Computed values

Crystal  Space group  Theory  Mean free path of conduction electrons at 300 K with the r2SCAN meta-GGA [nm]
NiLaGe3  I4mm  phonons alone in r2SCAN, at 300 K  13.6